Computed values

formula  space group  method  result
Cu1 In1 S1 Te1  Cc  DFT-PBEsol  cell volume V 396.8 Å³; number of atoms in the cell 16
ZnV2O6  P-31m  DFT-r2SCAN  cell volume V (9 atoms) 89.73 Å³
magnesium silicide  P-62m  PET-MAD-S 1.6 (machine-learned potential)  cell volume V (Z = 3) 174.4 Å³; volume per atom 19.38 Å³
In1 Pd1 Sr1  P-6m2  DFT-PBEsol  cell volume V 79.20 Å³; number of atoms in the cell 3; volume per atom 26.40 Å³
Br3 Hg1 Rb1  C2/m  DFT-HSE06  cell volume V (Z = 4) 785.1 Å³
Li1 Lu2 P1 S2  P-3m1  r2SCAN+rVV10  cell volume V (Z = 1) 118.6 Å³; volume per atom 19.76 Å³
Rb1 Sb1 Sn1  R3m  DFT-HSE06  cell volume V (hexagonal axes, 9 atoms) 353.1 Å³
Mg1 Pb1 Sn1 Te3  Imm2  vdW-DF2  cell volume V 425.0 Å³; number of atoms in the cell 12
Gd1 Ni4 P2  P42/mnm  DFT-r2SCAN  cell volume V (Z = 2) 180.0 Å³
WS3  P6/mmm  PET-OMat-S (machine-learned potential)  cell volume V 332.7 Å³; number of atoms in the cell 12; volume per atom 27.72 Å³
Br6 Ge1 Li2 Sn1  R3  r2SCAN+rVV10  cell volume V (hexagonal axes, 30 atoms) 850.5 Å³
Be1 Cd3 S2 Se2  R3m  DFT-PBEsol  cell volume V (hexagonal axes) 566.4 Å³; number of atoms in the cell 24; volume per atom 23.60 Å³
Br1 Cl1 Li6 O2  P4/mmm  r2SCAN+D4  cell volume V 116.9 Å³; number of formula units Z 1
Ti2Mo3WC3  P3m1  DFT-PBEsol  cell volume V 110.6 Å³; number of formula units Z 1
α-TiAu  -  r2SCAN+SOC  cell volume V 66.95 Å³; number of atoms in the cell 4
Ti2AlC  R3m  DFT-HSE06  cell volume V (hexagonal axes) 164.6 Å³; number of atoms in the cell 12